Computed values

| Compound | Symmetry | Functional | Calculated energy band gap [eV] |
|---|---|---|---|
| AgInSb | I4mm, tetragonal | HSE06 | 0.0 |